| Formula | Symmetry | Functional | Formation energy [eV per atom] |
|---|---|---|---|
| sodium mercury fluoride (NaHgF$_3$) | P2$_1$3 | r2SCAN meta-GGA | -2.13 |
| IrCuZnAl | I-4m2 | r2SCAN+SOC | -0.42 |
| RbKNi4Co2O12 | C2/m | r2SCAN+U | -1.16 |
| Ca$_4$Ge$_3$O$_{10}$ | Cmce | r2SCANh | -2.50 |